{"formula": "Ca(HSeO₃)₂·H₂O", "sg": "P1̄", "xc": "r²SCAN", "electron effective mass along an axis tilted 22 degrees from [111̄] [m₀]": 1.2, "electron effective mass along an axis tilted 14 degrees from [011] [m₀]": 1.4, "electron effective mass along an axis tilted 13 degrees from [11̄1] [m₀]": 5.4}